r2SCAN+rVV10 gives mackinawite (iron(II) sulfide) a thermal pressure at 300 K (a) of 1.6 MPa/K, a thermal pressure at 300 K (b) of 1.6 MPa/K and a thermal pressure at 300 K (c) of 0.81 MPa/K.